Calculated properties

Compound & Symmetry & Theory & Remark & Result \\
\hline
Bi$_7$ILa$_7$O$_{32}$Pm & P2 & DFT-r2SCAN & 4f moments left out & magnetic moment 0.00 μB/formula unit \\
Hf$_4$NiRu$_3$ & Pmmm & DFT-r2SCAN & - & total spin moment per formula unit 0.00 μB \\
Ba$_8$C$_{15}$W$_8$ & P1 & r2SCAN+rVV10 & the magnetic order is undecided & net moment per formula unit 0.21 μB \\
BiCdGeLi$_5$ & R3m & DFT-HSE06 & - & total magnetic moment 0.00 μB/formula unit \\
Ba$_6$Bi$_3$F$_8$Sr & P4mm & r2SCAN+rVV10 & - & total magnetic moment per formula unit 0.00 μB \\
ClLa$_2$O$_2$ & P$\bar{3}$m1 & r2SCAN+rVV10 & - & total spin moment per formula unit 0.99 μB \\
perovskite-type Mn₄C & - & DFT-PBEsol & doubtful & total spin moment per formula unit 0.04 μB \\
BaCr$_3$O$_7$ & Pmmn & PBE+U & another spin order may be lower & magnetic moment 6.00 μB per formula unit \\
K$_2$Mn$_2$O$_3$ & P2$_1$/c & DFT (LDA) & other calculations of this phase find no net moment & net moment per formula unit 10.00 μB \\
EuO & Fm-3m & DFT-PBE & - & total spin moment 6.95 μB/formula unit \\
Ag$_3$BaCuS$_3$ & Cmcm & DFT-r2SCAN & - & net magnetisation 0.00 μB per formula unit \\
F$_4$FeLi$_2$ & C2 & r2SCAN+U & the magnetic order is undecided & total spin moment 4.00 μB/formula unit \\
AgBa$_2$InTe$_4$ & I$\bar{4}$2m & DFT-r2SCAN & - & magnetic moment per formula unit 0.00 μB \\
BCo$_4$Nd & P6/mmm & DFT-r2SCAN & 4f moments left out; the magnetic order is undecided & magnetic moment per formula unit 4.40 μB \\
CrHO$_2$ & Cmcm & DFT (LDA) & another spin order may be lower & total magnetic moment 3.0 μB per formula unit \\
Fe$_2$Ta & P6$_3$/mmc & DFT-r2SCAN & - & magnetic moment per formula unit 4.31 μB \\
O$_8$Ta$_2$W & Cmm2 & DFT-r2SCAN & - & net magnetisation 0.00 μB per formula unit \\
CsCl-type LuPd & Pm$\bar{3}$m & r2SCAN+rVV10 & - & net moment 0.00 μB/formula unit \\
Fe4CoGa2 & R-3m & DFT-r2SCAN & - & net magnetic moment 11.41 μB/formula unit \\
AlTiZr & Cmcm & DFT-r2SCAN & - & total magnetic moment per formula unit 0.00 μB \\
AsCdInS & P3m1 & r2SCAN+rVV10 & - & net moment 0.00 μB/formula unit \\
Mn$_2$Pu & P6$_3$/mmc & PBEsol+SOC & doubtful: the run may have ended in a false, metastable or unconverged electronic or spin state; another spin order may be lower & magnetic moment per formula unit 0.56 μB \\
K2InTiCl6 & R-3 & vdW-DF & another spin order may be lower & magnetic moment per formula unit 1.0 μB \\
BNiO$_3$ & Cmcm & r2SCAN+U & - & total magnetic moment per formula unit 0.00 μB \\
Co$_3$Pd$_4$Sn$_2$ & C2/m & HISS & another spin order may be lower & total magnetic moment per formula unit 6.33 μB \\
Cu$_2$Y & Imma & DFT-r2SCAN & - & magnetic moment 0.00 μB per formula unit \\
K$_2$S$_3$Ti & C2/c & r2SCAN+rVV10 & - & total magnetic moment 0.00 μB/formula unit \\
MnCoCuAl & P4mm & DFT-PBE & not the ground state & total spin moment 4.56 μB per formula unit \\
Ga$_{31}$O$_{48}$Y & P1 & r2SCANh & - & total magnetic moment 0.00 μB per formula unit \\
HMo$_4$N$_3$ & P6$_3$/mmc & DFT-PBEsol & - & magnetic moment per formula unit 0.00 μB \\
CuGd$_3$O$_6$ & P$\bar{1}$ & DFT-r2SCAN & - & total magnetic moment 0.00 μB per formula unit \\
FeLa$_2$S$_4$ & Pbam & r2SCAN+rVV10 & - & net magnetic moment 0.00 μB/formula unit \\